Simulation summary

Y2Cu5Zn12 (R-3m, No. 166) / r2SCAN / bare conduction-electron plasma energy E_p 4.65 eV / minimum principal-axis bare plasma energy ħω_p,min 4.33 eV / lowest plasmon energy 12.80 eV / −ε_1/ε_2 at 633 nm 1.1 / solar absorptance α_s (opaque) 30 % / visible light transmittance of a 10 nm film 38 %
Ca2PdZn4Ge3 (P-4m2, No. 115) / r2SCAN / bare conduction-electron plasma energy E_p 4.21 eV / minimum principal-axis bare plasma energy ħω_p,min 2.94 eV / lowest plasmon energy 13.69 eV / solar absorptance α_s (opaque) 47 % / visible light transmittance of a 10 nm film 23 % / hyperbolic bandwidth 0.00 eV
BaAg2 (P6/mmm, No. 191) / r2SCAN / bare conduction-electron plasma energy E_p 4.06 eV / minimum principal-axis bare plasma energy ħω_p,min 3.26 eV / lowest plasmon energy 7.64 eV / −ε_1/ε_2 at 633 nm 0.63 / solar absorptance α_s (opaque) 43 % / visible light transmittance of a 10 nm film 41 %
HfNbB4 (Immm, No. 71) / r2SCAN / bare conduction-electron plasma energy E_p 6.74 eV / minimum principal-axis bare plasma energy ħω_p,min 6.26 eV / lowest plasmon energy 22.64 eV / −ε_1/ε_2 at 633 nm 0.46 / solar absorptance α_s (opaque) 36 % / visible light transmittance of a 10 nm film 32 %
RuIr2 (Immm) / r2SCAN / bare conduction-electron plasma energy E_p 9.23 eV / minimum principal-axis bare plasma energy ħω_p,min 8.95 eV / −ε_1/ε_2 at 633 nm 0.58 / solar absorptance α_s (opaque) 21 % / visible light transmittance of a 10 nm film 8 % / hyperbolic bandwidth 0.00 eV
VMn2Al3 (P4mm, No. 99) / r2SCAN / bare conduction-electron plasma energy E_p 3.51 eV / minimum principal-axis bare plasma energy ħω_p,min 1.36 eV / lowest plasmon energy 17.68 eV / solar absorptance α_s (opaque) 44 % / visible light transmittance of a 10 nm film 22 % / hyperbolic bandwidth 0.00 eV
TiPd12Cu3 (P4/mmm, No. 123) / r2SCAN / bare conduction-electron plasma energy E_p 4.09 eV / minimum principal-axis bare plasma energy ħω_p,min 3.36 eV / lowest plasmon energy 8.02 eV / −ε_1/ε_2 at 633 nm 0.61 / solar absorptance α_s (opaque) 30 % / visible light transmittance of a 10 nm film 22 %
NiIrZn (C2/m, No. 12) / r2SCAN / bare conduction-electron plasma energy E_p 4.05 eV / minimum principal-axis bare plasma energy ħω_p,min 3.60 eV / lowest plasmon energy 16.03 eV / −ε_1/ε_2 at 633 nm 0.38 / solar absorptance α_s (opaque) 34 % / visible light transmittance of a 10 nm film 20 %